DFT results

[r2SCAN] Co3Pt2Ni2 (No. 139): unit cell volume (Z = 2) = 170.9 Å³